DFT results

At the HSE06 level, InAs(100) [F-43m] on a CdSe(100) [F-43m] substrate, coincidence cell 3 (remark: this method missed its lab check) shows an Ec(InAs) - Ec(CdSe) of -0.53 eV. At the r2SCAN+rVV10 with HSE06 band edges level, CuGaSe2(110) [I-42d] on an AlP(110) [F-43m] substrate (remark: this method missed its lab check) shows an Ec(CuGaSe2) - Ec(AlP) of -0.24 eV. At the r2SCAN+rVV10 with dielectric-dependent hybrid r2SCAN band edges level, I-42d CuAlTe2(110) on F-43m CdSe(110) (remark: this method missed its lab check) shows an Ec(CuAlTe2) - Ec(CdSe) of 1.62 eV.